AlInO3 (P63/mmc, no. 194), fluorine dopant on an oxygen site (F_O), site 4f at 1/3 2/3 0.09 by r2SCAN with HSE06 band edges → transition level above valence band (+1/0) 4.01 eV, transition level below conduction band (+1/0) 0.04 eV
PdLa6Cl11 (C2/m, no. 12) by r2SCAN+rVV10 → electrons per atom (filled shells, Cl 3p) 5.4, band centre from the valence band top (filled shells, Cl 3p) -6.17 eV
CaBaSbI (R-3m, no. 166) by r2SCAN+rVV10 → electron mass (in the ab plane) 0.59 m_e, electron mass (along c) 0.69 m_e
glassy silicon germanium aluminum oxide (Ge/(Si+Ge+Al) = 0.26, Al/(Si+Ge+Al) = 0.07) by r2SCAN with HSE06's shift (remark: a learned potential made the glass) → computed Tauc gap 6.075 eV, refractive index at 633 nm 1.515
C19H31ClN2O (P1, no. 1) by r2SCAN+rVV10 shifted to the HSE06 gap → onset of direct absorption at 1 per μm 5.78 eV, computed onset above band gap 0.08 eV, onset of direct absorption at 10 per μm 6.06 eV, direct absorption at 589 nm 0.00 per μm, efficiency of an ideal solar cell 0.5 μm thick by direct absorption 0.0 %
CaZrNi2As2 (P63/mmc) by r2SCAN meta-GGA → superconducting gap 0.032 meV, London penetration depth 69 nm, coherence length 2100 nm, Sommerfeld coefficient with phonon enhancement 7.4 mJ/(K² mol of formula units), states of both spins at Fermi level 0.37 per eV per atom, plasma energy 3.4 eV
LuEuGe4N7 (P63mc, no. 186) by r2SCAN meta-GGA → volume 13.0 Å³ per atom
Ca2CdZnSe4 (Amm2) by DFT (PBEsol) → transverse speed of sound in a polycrystal 1.077 km/s, elastic Debye temperature 118.3 K
SiSSe (C2/m, no. 12), at 4 GPa by PET-OMat-S+D3(BJ) (machine-learned potential) → lowest optical phonon at the zone centre (negative if imaginary) 102.1 cm⁻¹
C12H11NO3 (Pc) by r2SCAN+rVV10 → hole mass (along a) 2.0 m_e, hole mass (along b) 7.3 m_e
Ag2CuMg4 (R-3m, no. 166) by r2SCAN meta-GGA → energy of formation -0.09 eV per atom
Zn6RuMg5 (Cmmm, no. 65) by r2SCAN meta-GGA → reflectance (450 nm) 66 %, reflectance (550 nm) 65 %, reflectance (633 nm) 67 %, reflectance (650 nm) 67 %